Computed values

r²SCAN predicts that GaSiO$_{2}$ (P1) has a unit cell volume (Z = 20) of 1283 Å³.

AM05 predicts that Ag$_{2}$Cu$_{3}$ (R$\bar{3}$m) has a unit cell volume (hexagonal axes, 15 atoms) of 204.9 Å³.

PBEsol predicts that Na6PNbS8 (P-4m2) has a unit cell volume (16 atoms) of 636.0 Å³.

MACE-MPA-0 (machine-learned potential) gives BaAgBi (P6$_{3}$/mmc) a unit cell volume of 201.9 Å³ and a number of atoms in the cell of 6.

PBEsol predicts that YZrPSe (R3m) has a unit cell volume (hexagonal axes, Z = 3) of 248.0 Å³ and a volume per atom of 20.67 Å³.

LDA predicts that Hf$_{2}$Ag$_{5}$ (I4/mmm) has a unit cell volume of 244.5 Å³ and a number of formula units Z of 2.

r²SCAN predicts that Ca$_{7}$Zn$_{8}$Os(CO$_{3}$)$_{16}$ (R$\bar{3}$) has a unit cell volume (hexagonal axes) of 2522 Å³ and a number of atoms in the cell of 240.

PBEsol gives Ba$_{2}$SrO$_{3}$ (Cmcm) a unit cell volume (24 atoms) of 449.9 Å³ and a volume per atom of 18.75 Å³.